First-principles data

Within r2SCAN, thallium hexafluoroantimonate (TlSbF6) in R-3m is found to have a hull distance of 6 meV/atom, an atomization energy per atom of 3.71 eV per atom, a theoretical density of 5.46 g/cc and a formation enthalpy with spin-orbit coupling of -2.437 eV per atom.

K2CrCl5·H2O in Pnma was studied in r2SCAN+U, where its hull distance equals 0.0 meV/atom and its theoretical density equals 2.33 g/cc.

Ac6CdSi2S14 in P3 was studied in r2SCAN+rVV10, where its hull distance equals 0.0 meV/atom, its atomization energy per atom equals 5.37 eV per atom, its theoretical density equals 5.66 g/cc and its formation enthalpy with spin-orbit coupling equals -2.019 eV per atom.

Within r2SCAN, Na3OsN3 in Cmcm is found to have a hull distance of 0.0 meV/atom, an atomization energy per atom of 3.94 eV per atom, a theoretical density of 4.49 g/cc and a formation enthalpy with spin-orbit coupling of -0.264 eV per atom.

Within r2SCAN+rVV10, Fr4RbBr5 in Immm is found to have a hull distance of 51 meV/atom, a theoretical density of 4.77 g/cc and a formation enthalpy with spin-orbit coupling of -1.940 eV per atom.

Within r2SCAN, bismuth magnesium titanate (Bi2MgTiO6) in R3 is found to have a hull distance of 14 meV/atom, an atomization energy per atom of 5.05 eV per atom, a theoretical density of 7.72 g/cc and a formation enthalpy with spin-orbit coupling of -2.158 eV per atom.

Within r2SCAN+U, Li2Co(SO4)2 in P21/c is found to have a hull distance of 0.0 meV/atom and a theoretical density of 2.93 g/cc.

Within r2SCAN+rVV10, Tl3La2NpSe6 in C2/m is found to have a hull distance of 0.0 meV/atom, an atomization energy per atom of 4.61 eV per atom, a theoretical density of 7.12 g/cc and a formation enthalpy with spin-orbit coupling of -1.499 eV per atom.

Within r2SCAN+rVV10, Rb2NaCeAt6 in Fm-3m is found to have a hull distance of 87 meV/atom and a theoretical density of 5.31 g/cc.

Sr2NpMoO6 in P21/c was studied in r2SCAN+U, where its hull distance equals 0.0 meV/atom, its theoretical density equals 7.03 g/cc and its formation enthalpy with spin-orbit coupling equals -3.097 eV per atom.

Within r2SCAN+rVV10, Cs2PbMgBr6 in Fm-3m is found to have a hull distance of 27 meV/atom, an atomization energy per atom of 3.21 eV per atom, a theoretical density of 4.61 g/cc and a formation enthalpy with spin-orbit coupling of -1.642 eV per atom.

Within r2SCAN+rVV10, C12H18Cl4N2OZn in P-1 is found to have a hull distance of 114 meV/atom, an atomization energy per atom of 4.42 eV per atom and a theoretical density of 1.68 g/cc.

Within r2SCAN, CaTi4(AsO4)6 in R-3 is found to have a hull distance of 0.0 meV/atom, an atomization energy per atom of 5.19 eV per atom and a theoretical density of 3.64 g/cc.

HgGa2Br6 in C2/c was studied in r2SCAN+rVV10, where its hull distance equals 51 meV/atom, its atomization energy per atom equals 2.51 eV per atom, its theoretical density equals 4.60 g/cc and its formation enthalpy with spin-orbit coupling equals -0.751 eV per atom.

Within r2SCAN, Ba2EuCmO6 in Fm-3m is found to have a hull distance of 15 meV/atom, an atomization energy per atom of 5.60 eV per atom, a theoretical density of 7.61 g/cc, a total magnetization of 11 μB per formula unit and a formation enthalpy with spin-orbit coupling of -2.943 eV per atom.

C9H7ClO2 in P21/c was studied in r2SCAN+rVV10, where its hull distance equals 480 meV/atom, its atomization energy per atom equals 4.86 eV per atom and its theoretical density equals 1.69 g/cc.